Simulation summary

We ran r²SCAN on Rh2Pt3Cu3 (#71) and found that its energy above hull is 65 meV/atom, its cohesive energy is 5.02 eV/atom, its states at Fermi level is 0.62 per eV per atom, its unenhanced Sommerfeld coefficient is 11.68 mJ/(mol K²), its density is 14.93 g/cm³ and its formation energy with spin-orbit coupling is -0.067 eV/atom.